r2SCAN+rVV10 predicts that C20H20Cl2N2O4 (P-1) has a C24 of -3.8 GPa, a C25 of 2.8 GPa, a C26 of 0.4 GPa, a C34 of 4.3 GPa, a C35 of -1.3 GPa and a C36 of 0.8 GPa.
r²SCAN gives Cr2Rh3Zn (Pmmm) a C11 of 314 GPa, a C12 of 172 GPa, a C13 of 78.3 GPa, a C22 of 241 GPa, a C23 of 178 GPa and a C33 of 307 GPa.